First-principles data

[a learned potential, on a structure that the potential relaxed and DFT didn't] orthorhombic copper zirconate in Imm2: mean atomic volume of the structure optimised with a machine-learned potential and not with DFT = 11.64 Å^3/atom, ΔEf with both energy and relaxation from an ML potential instead of DFT = -2.442 eV/atom, energy relative to competing phases from a machine-learning potential, on a geometry optimized with the potential but not with DFT = 148 meV per atom
[r2SCAN meta-GGA] cubic perovskite BaMoO3 in Pm-3m, -1% uniaxial strain along [001]: softest optical mode frequency at q = 0 (negative if unstable) = 145.0 cm-1
[r2SCAN meta-GGA] tetragonal As4Cu3PdSr2 in P-4m2: L* value = 65, colour parameter a* = 14, b* (CIELAB color) = 2, chroma (C*ab) = 14
[r2SCAN meta-GGA] YFe2Ge2 in I4/mmm, +2.25% biaxial strain in the (001) plane (remark: doubtful: it relaxed to a cell whose proportions differ from the given one's by over 8%): average volume per atom = 17.2 Å^3/atom